r2SCAN+U predicts that Li2Ni3F8 in No. 12 has a hole mass (at 2° from c) of 3.2 m_e, a hole mass (along b) of 3.7 m_e and a hole mass (at 2° from the normal to the bc plane) of 24 m_e.

r2SCAN+rVV10 gives Cs2K2HgBi2 in R-3m a theoretical least direct gap with spin-orbit coupling of 0.54 eV.

r2SCAN+rVV10 gives LiCa2PuTe4 in No. 10 an energy of formation of -1.60 eV/atom.

PET-OMAD-S (machine-learned potential) gives AgSnSb in No. 46 a highest zone-centre vibration of the computed cell of 157.0 cm⁻¹.